At the r2SCAN meta-GGA level, BaMgIn in Pnma shows a size of the Mg NMR quadrupolar coupling C_Q of 1.10 MHz, a highest-frequency Mg NQR line of 0.329 MHz, a main component V_zz of the EFG tensor at In of -3.01 ×10²¹ V/m², an In quadrupolar asymmetry parameter η_Q of 0.50, a size of the In NMR quadrupolar coupling C_Q of 56.2 MHz and a highest-frequency In NQR line of 9.17 MHz.